ilmenite-type ZnSnO3 (R-3), (10-17) surface, ending in O over ZnO and SnO / r²SCAN / position of filled surface states above the valence band edge: 0.50 eV / directionally averaged tensile surface stress: 1.0 N/m